Pb2Zr3S8 (lead zirconium sulfide) (C2/m) was studied in r2SCAN meta-GGA, where its cell volume V equals 665.9 Å³ and its number of atoms in the cell equals 26. Sr2TaSnO6 (strontium tantalum tin oxide) (Fm-3m) was studied in MACE-MPA-0 (machine-learned potential), where its cell volume V equals 548.2 Å³ and its number of atoms in the cell equals 40. half-Heusler ZrIrAs (F-43m) was studied in r2SCAN meta-GGA, where its cell volume V equals 229.9 Å³, its number of formula units Z equals 4 and its volume per atom equals 19.16 Å³. Within r²SCAN+rVV10, SnHo2Na2Ge3Te8 (Pm) is found to have a cell volume V of 484.5 Å³ and a number of atoms in the cell of 16. Within GGA-PBEsol, HfZr2TiSe8 (R3m) is found to have a cell volume V (hexagonal axes) of 743.1 Å³ and a number of atoms in the cell of 36. Within r²SCAN+rVV10, NbTaN2Cl2 (Pmm2) is found to have a cell volume V of 104.3 Å³ and a number of formula units Z of 1. Within r²SCAN+rVV10, NiV2Se4 (nickel vanadium selenide) (C2/m) is found to have a cell volume V (14 atoms) of 258.3 Å³ and a volume per atom of 18.45 Å³. LaTaO4 (lanthanum tantalum oxide) (I4_1/amd) was studied in GGA-PBEsol, where its cell volume V (24 atoms) equals 390.7 Å³. GaAl5Sb6 (gallium aluminum antimonide) (Pmm2) was studied in GGA-PBEsol, where its cell volume V (Z = 1) equals 350.6 Å³. Within r2SCAN meta-GGA, Ga3InSb3As (Pmm2) is found to have a cell volume V of 229.6 Å³ and a number of formula units Z of 1. Within GGA-PBEsol, GeSi2O6 (C2) is found to have a cell volume V (Z = 2) of 236.5 Å³. Within GGA-PBEsol, O'3-NiNaO2 (C2/m) is found to have a cell volume V of 78.26 Å³ and a number of formula units Z of 2. AgHSe (Aem2) was studied in DFT-LDA, where its cell volume V (12 atoms) equals 216.1 Å³. Within r²SCAN+rVV10, GaGeCO6 (P-1) is found to have a cell volume V of 499.7 Å³ and a number of formula units Z of 4. Within r2SCAN meta-GGA, Al3Cu2PdZrSc2 (Amm2) is found to have a cell volume V of 305.3 Å³, a number of atoms in the cell of 18 and a volume per atom of 16.96 Å³. Within r2SCAN meta-GGA, intermetallic Ta2Al (Fmmm) is found to have a cell volume V (Z = 4) of 206.1 Å³. HfIn2Br5I (I4mm) was studied in r²SCAN+rVV10, where its cell volume V (18 atoms) equals 605.4 Å³. Cr3Ir (Immm) was studied in rMS-RPBEl, where its cell volume V (Z = 2) equals 96.47 Å³ and its volume per atom equals 12.06 Å³. Within HSE06 hybrid DFT, Y2BiC2 (yttrium bismuth carbide) (I4/mmm) is found to have a cell volume V of 204.9 Å³ and a number of formula units Z of 2. intermetallic HfPd2Au2 (C2/m) was studied in r2SCAN meta-GGA, where its cell volume V (20 atoms) equals 334.8 Å³. BiSbSe2Te (R3m) was studied in PBE+D3(BJ), where its cell volume V (hexagonal axes, 15 atoms) equals 433.5 Å³. stannite-type GaCuZn2Se4 was studied in PBE0, where its cell volume V equals 361.1 Å³, its number of atoms in the cell equals 16 and its volume per atom equals 22.57 Å³. Within GGA-PBEsol, bcc Nb is found to have a cell volume V of 35.42 Å³, a number of atoms in the cell of 2 and a volume per atom of 17.71 Å³. Within GGA-PBEsol, K2LiIrH6 (potassium lithium iridium hydride) (P-3m1) is found to have a cell volume V of 138.2 Å³, a number of formula units Z of 1 and a volume per atom of 13.82 Å³. RbUF6 (rubidium uranium fluoride) (R-3) was studied in r2SCAN meta-GGA, where its cell volume V (hexagonal axes, Z = 3) equals 413.2 Å³. Co2NiCu2Al5 (Cm) was studied in SevenNet-l3i5 (machine-learned potential), where its cell volume V (Z = 2) equals 268.8 Å³. intermetallic PtAgCu2 (I-4m2) was studied in r2SCAN meta-GGA, where its cell volume V equals 111.7 Å³ and its number of formula units Z equals 2. Within GGA-PBE, CsBiF6 (R-3) is found to have a cell volume V (hexagonal axes, 24 atoms) of 512.9 Å³. Within r2SCAN meta-GGA, intermetallic Ta7Mo5 (P4/mmm) is found to have a cell volume V (12 atoms) of 202.2 Å³. Within r²SCAN+rVV10, intermetallic Li4Pd2Sn (P1) is found to have a cell volume V of 215.9 Å³ and a number of atoms in the cell of 14. Cd2MgSSe2 (Immm) was studied in HSE06 hybrid DFT, where its cell volume V (12 atoms) equals 255.8 Å³ and its volume per atom equals 21.32 Å³. Within r2SCAN meta-GGA, intermetallic Pt5Cu2Ga (Pbam) is found to have a cell volume V (16 atoms) of 227.5 Å³.